Calculated properties

| compound | symmetry | theory | remark | total magnetic moment [μB/formula unit] |
|---|---|---|---|---|
| C2/c clinoferrosilite (ferrous metasilicate) | - | PBE0 | other calculations of this phase find no net moment | 4.0 |
| WNi6Ge | P4/mmm, #123 | r²SCAN | - | 0.00 |
| FeMn2Pd2Ni3 | P2/m, #10 | GGA-PBEsol | not the ground state | 12.63 |
| PdNi | P-6m2, #187 | r²SCAN | - | 1.21 |